r²SCAN gives CdPo (cadmium polonide) [P4_2/mnm, #136] a unit cell volume of 324.4 Å³ and a number of atoms in the cell of 8.
r²SCAN predicts that CoRu3Ni4Si4 [Pm, #6] has a conventional cell volume of 138.9 Å³, a number of formula units Z of 1 and a volume per atom of 11.58 Å³.
DFT-LDA predicts that LuN (lutetium(III) nitride) [Fm-3m, #225] has a conventional cell volume (Z = 4) of 101.0 Å³ and a volume per atom of 12.62 Å³.
HISS predicts that Li5Cu [Amm2, #38] (remark: doubtful: it relaxed to a cell whose proportions differ from the given one's by over 8%) has a volume of the conventional unit cell of 212.0 Å³ and a number of atoms in the cell of 12.
GGA-PBEsol gives Mn5Si [Cmmm, #65] a conventional cell volume (12 atoms) of 127.1 Å³.
PBE+U gives Gd4Pd4Ga2Si [C2/c, #15] a unit cell volume (44 atoms) of 909.5 Å³.
r²SCAN+rVV10 predicts that Ba2ThAs2Se [P-3m1, #164] has a volume of the conventional unit cell (Z = 1) of 197.6 Å³ and a volume per atom of 32.93 Å³.
GFN1-xTB (tight binding) gives Ag4Cl2IBr [Ama2, #40] a unit-cell volume of 983.8 Å³ and a number of formula units Z of 4.
HSE predicts that Pb4HgTe5 [C2/m, #12] has a conventional cell volume of 667.6 Å³ and a number of atoms in the cell of 20.
r²SCAN+rVV10 predicts that Sr2Mg12Mn4Rh9Pd8 [P-3m1, #164] has a conventional cell volume of 586.9 Å³, a number of atoms in the cell of 35 and a volume per atom of 16.77 Å³.
r²SCAN+D3(BJ) predicts that Mo2SSe3 [P-3m1, #164] has a volume of the conventional unit cell of 237.5 Å³, a number of atoms in the cell of 12 and a volume per atom of 19.79 Å³.
PET-MAD-S 1.6 (machine-learned potential) predicts that WPt [P4/mmm, #123] has a unit cell volume (2 atoms) of 30.54 Å³ and a volume per atom of 15.27 Å³.
GGA-PBEsol predicts that As2O5 (arsenic anhydride) [Cmmm, #65] has a volume of the conventional unit cell (Z = 2) of 154.2 Å³.
PET-MAD-S 1.6 (machine-learned potential) gives diamond-cubic germanium [Fd-3m, #227] a conventional cell volume (8 atoms) of 184.1 Å³.
GGA-PBEsol predicts that Fe3Co5 [Pmmm] has a unit-cell volume (Z = 1) of 86.70 Å³.
GGA-PBEsol gives γ-trigermanium tetranitride a cell volume (56 atoms) of 557.4 Å³.